Calculated properties

GdZnGe (P6$_3$/mmc, hexagonal); DFT-r2SCAN; second-order elastic constant C$_{11}$ 180 GPa; second-order elastic constant C$_{12}$ 47.5 GPa; second-order elastic constant C$_{13}$ 51.1 GPa; second-order elastic constant C$_{33}$ 107 GPa; second-order elastic constant C$_{44}$ 70.0 GPa
MgBe$_2$SeS$_2$ (Cc, monoclinic), +1.2% [001] uniaxial strain; r2SCAN+D4; V/N 18 A^3/atom